C16H17BrClNO2 [P-1]
functional: r2SCAN+rVV10
electron mass (at 12° from b): 1.8 m_e
electron mass (at 25° from the normal to the bc plane): 6.1 m_e
electron mass (at 21° from [1−11]): 16 m_e

(11-23)-oriented TiCo6Ge6 surface [P6/mmm]
functional: DFT (r2SCAN)
surface energy: 1.74 J/m²

Sc3SnTe2 [C2/m]
functional: r2SCAN+rVV10
mean Bader basin volume (Sc): 12.5 Å³
mean Bader basin volume (Sn): 38.0 Å³
mean Bader basin volume (Te): 38.2 Å³

Cs2CaCl2I2 [I4/mmm], +3% [100] uniaxial strain
functional: DFT (r2SCAN)
lowest optical phonon at the zone centre (negative if imaginary): 29.95 cm⁻¹
mean electronic relative permittivity: 2.814
long-wavelength refractive index (mean over directions): 1.677

(011)-oriented KCuZrSe3 surface [Cmcm], Cu termination above 2 Se
functional: DFT (r2SCAN)
surface energy: 0.37 J/m²

(010)-oriented CoAlGe surface [Pnma], nonmagnetic calculation
functional: DFT (r2SCAN)
surface energy: 1.49 J/m²

Pr(NO3)3·6H2O [P-1]
functional: r2SCAN+rVV10
electron density of states mass: 9.5 m_e
effective density of conduction states at 300 K: 7.4e+20 per cm³
distance to the next conduction band: 0.01 eV
hole density of states mass: 18 m_e
effective density of valence states at 300 K: 1.9e+21 per cm³
distance to the next valence band: 0.00 eV

Fr2NaLiSe2 [P-4m2]
functional: PET-MAD-S 1.6 (machine-learned potential)
remark: without LO-TO splitting
top optical phonon: 267 cm⁻¹

Ca5SeS4 [C2/m], Ca vacancy, site 2a at 0 0 0, in the growth that favours it most
functional: r2SCAN with HSE06 band edges
formation energy with Fermi level at valence band top (charge +2): 2.42 eV
formation energy with Fermi level at valence band top (charge -1): 3.61 eV
formation energy with Fermi level at valence band top (charge -2): 4.30 eV

Fe2NiPdN [P4/mmm]
functional: DFT (r2SCAN)
interband ε2 (3 eV): 12
interband ε2 (5 eV): 9.9

ZnV2O2F8 [P-1]
functional: r2SCAN+rVV10 and r2SCAN
electron Frohlich coupling: 14.4
mean longitudinal polar phonon: 52 meV

CrVO5 [Pnma]
functional: r2SCAN+U
rms displacement along one axis at 298 K (Cr): 0.079 Å
rms displacement along one axis at 298 K (V): 0.082 Å
rms displacement along one axis at 298 K (O): 0.114 Å

Sc3As2Se [Immm], neutral Se monovacancy (V_Se), Se-rich growth conditions
functional: DFT (r2SCAN)
defect formation energy: 4.34 eV

Hf2Fe5B4 [Fmmm]
functional: DFT (r2SCAN)
site moments (Hf): -0.16 μB

Fe3Pt [Pmmm]
functional: DFT (r2SCAN)
mean Bader charge (Fe): 0.31 e
mean Bader charge (Pt): -0.94 e

BaTe [P63/mmc], O on Te's site, in the growth that favours it most
functional: r2SCAN+rVV10 with HSE06 band edges
formation energy with Fermi level at valence band top (charge +2): 1.46 eV
formation energy with Fermi level at valence band top (charge +1): 2.10 eV
formation energy with Fermi level at valence band top (charge 0): 1.81 eV